Simulation summary

| Compound | Symmetry | Case | Theory | Remark | Result |
|---|---|---|---|---|---|
| CoCrO4 | Cmcm | - | GW (G0W0 from r²SCAN) | - | calculated least direct gap 1.90 eV; calculated band gap with spin-orbit coupling 1.87 eV; quasiparticle weight at valence top 0.61; quasiparticle weight at conduction bottom 0.64 |
| monoclinic Tc<sub>2</sub>P<sub>3</sub> | C2/m | - | r2SCAN meta-GGA | - | nearest neighbours (P–P) 2.23 Å; nearest neighbours (Tc–P) 2.29 Å |
| tetragonal KNaEuNbO<sub>5</sub> | P4/nmm | at T = 300 K | r2SCAN meta-GGA | - | cubic forces at classical thermal displacements percent of harmonic 16; four phonon percent of heat carrying phonons scattering 12; tunnelling percent of conductivity 12 |
| NiSi on c-BN (110) | - | - | r²SCAN with HSE06 band edges | this method failed its lab check | electron barrier 2.92 eV; hole barrier 2.87 eV |